First-principles data

Q: What does DFT-r2SCAN give for Cr3Na2Te2Se4 [C2/m, no. 12]?
A: The avg. Bader charge (Na) is 0.85 e, the avg. Bader charge (Cr) is 1.18 e, the avg. Bader charge (Te) is -0.72 e and the avg. Bader charge (Se) is -0.95 e.

Q: What does DFT-r2SCAN give for W3Nb2Ta3 [Immm, no. 71]?
A: The avg. Bader charge (Ta) is 0.37 e, the avg. Bader charge (Nb) is 0.45 e and the avg. Bader charge (W) is -0.66 e.

Q: What does DFT-r2SCAN give for Mg2CaSr2 [P2_1/m, no. 11]?
A: The avg. Bader charge (Sr) is 1.02 e, the avg. Bader charge (Ca) is 1.06 e and the avg. Bader charge (Mg) is -1.55 e.

Q: What does r2SCAN+rVV10 give for CrY6Te2 [P-62m, no. 189]?
A: The avg. Bader charge (Y) is 1.06 e, the avg. Bader charge (Cr) is -2.67 e and the avg. Bader charge (Te) is -1.84 e.

Q: What does DFT-r2SCAN give for MgNi12B5 [Immm]?
A: The avg. Bader charge (Mg) is 1.57 e, the avg. Bader charge (Ni) is -0.06 e and the avg. Bader charge (B) is -0.18 e.

Task: estimate the DFT-r2SCAN result for Ni3Mn2P [R-3m, no. 166].
Answer: avg. Bader charge (Mn) 0.78 e, avg. Bader charge (Ni) -0.31 e and avg. Bader charge (P) -0.64 e

Q: What does DFT-r2SCAN give for TiVMoMn [F-43m]?
A: The avg. Bader charge (Ti) is 1.13 e, the avg. Bader charge (V) is 0.56 e, the avg. Bader charge (Mo) is -1.07 e and the avg. Bader charge (Mn) is -0.62 e.

Task: estimate the DFT-r2SCAN result for CuAgSe [C2/m, no. 12].
Answer: avg. Bader charge (Ag) 0.27 e, avg. Bader charge (Cu) 0.29 e and avg. Bader charge (Se) -0.56 e

Q: What does DFT-r2SCAN give for Y2Sc4Al3N3 [C2/c]?
A: The avg. Bader charge (Y) is 1.67 e, the avg. Bader charge (Sc) is 1.58 e, the avg. Bader charge (Al) is -1.24 e and the avg. Bader charge (N) is -1.97 e.

Q: What does DFT-r2SCAN give for Ir4ZnAl3 [Pmmm]?
A: The avg. Bader charge (Ir) is -1.87 e, the avg. Bader charge (Zn) is 0.63 e and the avg. Bader charge (Al) is 2.28 e.

Task: estimate the r2SCAN+rVV10 result for RbYMgTe3 [P21/m].
Answer: avg. Bader charge (Rb) 0.81 e, avg. Bader charge (Y) 1.87 e, avg. Bader charge (Mg) 1.60 e and avg. Bader charge (Te) -1.43 e

Task: estimate the DFT-r2SCAN result for RuNi4Ti5 [P4/mmm, no. 123].
Answer: avg. Bader charge (Ti) 1.35 e, avg. Bader charge (Ni) -1.31 e and avg. Bader charge (Ru) -1.51 e

Q: What does r2SCAN+rVV10 give for SrC4O4·3H2O [P-1, no. 2]?
A: The avg. Bader charge (Sr) is 1.72 e, the avg. Bader charge (H) is 0.63 e, the avg. Bader charge (C) is 0.87 e and the avg. Bader charge (O) is -1.28 e.

Q: What does r2SCAN+rVV10 give for C8H6CdCl2N4 [Cmcm, no. 63]?
A: The avg. Bader charge (Cd) is 1.24 e, the avg. Bader charge (C) is 0.27 e, the avg. Bader charge (N) is -0.71 e, the avg. Bader charge (H) is 0.13 e and the avg. Bader charge (Cl) is -0.68 e.

Task: estimate the DFT-r2SCAN result for RbRhSe2O8 [R-3, no. 148].
Answer: avg. Bader charge (Rb) 0.91 e, avg. Bader charge (Rh) 1.55 e, avg. Bader charge (Se) 2.91 e and avg. Bader charge (O) -1.03 e

Q: What does DFT-r2SCAN give for NpCuNaSe3 [Cmcm, no. 63]?
A: The avg. Bader charge (Na) is 0.88 e, the avg. Bader charge (Cu) is 0.32 e, the avg. Bader charge (Np) is 1.87 e and the avg. Bader charge (Se) is -1.02 e.